DFT-r2SCAN run on Cu2Au5Al (space group Pbam, orthorhombic) finished: states at the Fermi level per eV per atom of its element (Cu 3d) = 0.11, states at the Fermi level per eV per atom of its element (Au 5d) = 0.085, states at the Fermi level per eV per atom of its element (Al 3p) = 0.41
DFT-r2SCAN run on Ca3Pt9GeB2 (space group P-3m1, trigonal) finished: states at the Fermi level per eV per atom of its element (Ca 3d) = 0.15, states at the Fermi level per eV per atom of its element (Pt 5d) = 0.18, states at the Fermi level per eV per atom of its element (Ge 4s) = 0.023, states at the Fermi level per eV per atom of its element (Ge 4p) = 0.20, states at the Fermi level per eV per atom of its element (B 2p) = 0.26
DFT-r2SCAN run on Ti3Al (space group Pmmn, orthorhombic) finished: states at the Fermi level per eV per atom of its element (Ti 3d) = 0.89, states at the Fermi level per eV per atom of its element (Al 3p) = 0.21
r²SCAN+rVV10 run on Cs3Y2PaSe6 (space group C2/m, monoclinic) finished: states at the Fermi level per eV per atom of its element (Y 4d) = 0.84, states at the Fermi level per eV per atom of its element (Pa 6d) = 0.59, states at the Fermi level per eV per atom of its element (Pa 5f) = 2.56, states at the Fermi level per eV per atom of its element (Se 4p) = 0.054
DFT-r2SCAN run on CrPt12Sn3 (space group P4/mmm, tetragonal) finished: states at the Fermi level per eV per atom of its element (Cr 3d) = 2.80, states at the Fermi level per eV per atom of its element (Pt 5d) = 0.69, states at the Fermi level per eV per atom of its element (Sn 5s) = 0.047, states at the Fermi level per eV per atom of its element (Sn 5p) = 0.12